Calculated properties

InGaCuO4 in No. 160
functional: GGA-PBE
unit-cell volume (hexagonal axes): 252.6 Å³
number of atoms in the cell: 21

NbTa2ReTe8 in No. 156
functional: optB88-vdW
unit-cell volume: 341.8 Å³
number of atoms in the cell: 12

CuS2 in No. 166
functional: r²SCAN
unit-cell volume (hexagonal axes): 154.5 Å³
number of formula units Z: 3

LaPdAuIn2 in P4/nmm
functional: r²SCAN
unit-cell volume: 235.8 Å³
number of formula units Z: 2

CaHfN2 in No. 166
functional: HSE
unit-cell volume (hexagonal axes, Z = 3): 156.0 Å³

Sc2FeGe4Sn2 in No. 139
functional: MACE-MPA-0 (machine-learned potential)
unit-cell volume: 350.7 Å³
number of formula units Z: 2

SnHfSiGeO7 in No. 1
functional: PET-OMAD-S (machine-learned potential)
unit-cell volume: 143.8 Å³
number of formula units Z: 1

Sc3Zn4In2 in C2/m
functional: r²SCAN
unit-cell volume (Z = 4): 690.1 Å³
volume per atom: 19.17 Å³

V2Mn3CoSi2 in No. 160
functional: PET-OMat-S (machine-learned potential)
unit-cell volume (hexagonal axes): 269.7 Å³
number of formula units Z: 3

Mg5Tl2 in No. 72
functional: r²SCAN
unit-cell volume: 642.3 Å³
number of formula units Z: 4

AlGa3PAsSb2 in No. 6
functional: DFT-LDA
unit-cell volume: 194.7 Å³
number of atoms in the cell: 8

TaWMoSi6 in No. 107
functional: PET-MAD-S 1.6 (machine-learned potential)
unit-cell volume: 244.9 Å³
number of atoms in the cell: 18
volume per atom: 13.61 Å³